Simulation summary

| compound | symmetry | system | theory | DOS within ~0.2 eV of E_F [states/eV per atom] | spin polarisation near the Fermi level [%] | maximum atom-resolved spin moment [μB] |
|---|---|---|---|---|---|---|
| (1 1 0)-oriented Cu1 Ni3 surface | P4/mmm | 8.7 Å thick film | r²SCAN | 1.102 | -75.41 | 0.868 |